Computed values

crystal  symmetry  functional  result
NiAgCu$_4$  P$\bar{3}$m1  DFT-r2SCAN  conventional cell volume 74.10 Å³; number of atoms in the cell 6; volume per atom 12.35 Å³
BeZn$_4$S$_5$  R3m  DFT-PBEsol  unit cell volume (hexagonal axes, Z = 3) 547.5 Å³
rock-salt sodium fluoride  -  r2SCAN+rVV10  cell volume V (8 atoms) 94.20 Å³
ZrTiFe$_2$Ir$_2$Al$_2$  P$\bar{4}$m2  DFT-r2SCAN  unit cell volume (8 atoms) 111.8 Å³